Simulation summary

Crystal, Symmetry, Theory, Result
Hf2TaAlC2, P63/mmc, r²SCAN, volume of the conventional unit cell 174.4 Å³; number of atoms in the cell 12; volume per atom 14.53 Å³
Nb₇Mo, No. 123, r²SCAN, volume of the conventional unit cell (Z = 1) 141.2 Å³; volume per atom 17.65 Å³
LiMg₂Tl, No. 225, LAK, volume of the unit cell (16 atoms) 339.1 Å³; volume per atom 21.20 Å³
CuInHfTiO6, R3, SevenNet-l3i5 (machine-learned potential), unit cell volume (hexagonal axes) 365.3 Å³; number of formula units Z 3; volume per atom 12.18 Å³